Calculated properties

## rhombohedral CaCdAsH (No. 166)
r2SCAN shifted to the HSE06 gap results
calculated energy difference ΔE (absorption onset minus band gap): 0.28 eV
threshold energy for direct absorption of 10 per micrometer: 2.74 eV
α_direct at λ = 589 nm: 7.2 per μm
ideal solar cell efficiency for a 0.5 μm thick absorber with direct absorption only: 20.0 %

## trigonal CsMnFeCl6 (No. 149)
r2SCAN+U+rVV10 shifted to the HSE06 gap results
calculated energy difference ΔE (absorption onset minus band gap): 0.01 eV
threshold energy for direct absorption of 10 per micrometer: 2.43 eV
α_direct at λ = 589 nm: 0.00 per μm
ideal solar cell efficiency for a 0.5 μm thick absorber with direct absorption only: 11.3 %

## RbTeSe (C2)
r2SCAN+rVV10 shifted to the HSE06 gap results
calculated energy difference ΔE (absorption onset minus band gap): 0.06 eV
threshold energy for direct absorption of 10 per micrometer: 1.87 eV
α_direct at λ = 589 nm: 18 per μm
ideal solar cell efficiency for a 0.5 μm thick absorber with direct absorption only: 30.5 %

## HgCdI4 (P-4m2)
r2SCAN+rVV10 shifted to the HSE06 gap results
calculated energy difference ΔE (absorption onset minus band gap): 0.04 eV
threshold energy for direct absorption of 10 per micrometer: 3.37 eV
α_direct at λ = 589 nm: 0.00 per μm
ideal solar cell efficiency for a 0.5 μm thick absorber with direct absorption only: 11.5 %

## tetragonal Sr2NiSbO6 (No. 87)
r2SCAN+U shifted to the HSE06 gap results
calculated energy difference ΔE (absorption onset minus band gap): 0.69 eV
threshold energy for direct absorption of 10 per micrometer: 2.00 eV
α_direct at λ = 589 nm: 27 per μm
ideal solar cell efficiency for a 0.5 μm thick absorber with direct absorption only: 13.5 %

## tetragonal ordered Fr2Te0.5Se0.5 (No. 123)
r2SCAN+rVV10 shifted to the HSE06 gap results
calculated energy difference ΔE (absorption onset minus band gap): 0.59 eV
threshold energy for direct absorption of 10 per micrometer: 3.27 eV
α_direct at λ = 589 nm: 0.00 per μm
ideal solar cell efficiency for a 0.5 μm thick absorber with direct absorption only: 7.0 %

## monoclinic Cs3SmTb2Te6 (No. 12)
r2SCAN+rVV10 shifted to the HSE06 gap results
remark: 4f levels left out
calculated energy difference ΔE (absorption onset minus band gap): 0.86 eV
threshold energy for direct absorption of 10 per micrometer: 2.82 eV
α_direct at λ = 589 nm: 0.00 per μm
ideal solar cell efficiency for a 0.5 μm thick absorber with direct absorption only: 5.3 %

## rhombohedral HgIn2ZrBr6 (No. 146)
r2SCAN+rVV10 shifted to the HSE06 gap results
calculated energy difference ΔE (absorption onset minus band gap): 0.06 eV
threshold energy for direct absorption of 10 per micrometer: 2.65 eV
α_direct at λ = 589 nm: 0.00 per μm
ideal solar cell efficiency for a 0.5 μm thick absorber with direct absorption only: 10.0 %